Computed values

| Compound | Space group | Theory | Result |
|---|---|---|---|
| MnBiAsO5 | P-1 | r2SCAN | cell volume (Z = 2) 221.8 Å³ |
| VGaAl2 | I4/mmm | r2SCAN | unit cell volume (Z = 2) 115.3 Å³ |
| HfNb5WN7 | I4mm | PBEsol | conventional cell volume (28 atoms) 295.9 Å³ |
| RbInSbH | P3m1 | LDA | unit cell volume (Z = 1) 109.4 Å³ |
| Zr8CuAl2 | P4/mmm | r2SCAN | cell volume (Z = 1) 231.8 Å³ |
| SrGe2 | P-3m1 | vdW-DF2 | conventional cell volume 84.96 Å³; number of formula units Z 1 |
| VCoB2 | I-4m2 | SevenNet-l3i5 (machine-learned potential) | cell volume V (16 atoms) 135.6 Å³ |
| ScAu2 | I4/mmm | PBE | volume of the unit cell (6 atoms) 112.3 Å³ |